crystal	symmetry	case	theory	result
KTl2TaS4	Pmn21, #31	-	r2SCAN+rVV10	field gradient Vzz (K) 0.92 ×10²¹ V/m²; field gradient's asymmetry (K) 0.54; quadrupole coupling size (K) 1.35 MHz; highest NQR line (K) 0.706 MHz; field gradient Vzz (Tl) -13.6 ×10²¹ V/m²; field gradient's asymmetry (Tl) 0.44
ErCrO3	Pnma	at 600 K	r2SCAN+U	cubic forces at classical thermal displacements percent of harmonic 19; four phonon percent of heat carrying phonons scattering 14; tunnelling percent of conductivity 12